Calculated properties

PdHg4 (Im-3m); DFT-r2SCAN; EFG V_zz (Pd) 0.00 ×10²¹ V/m²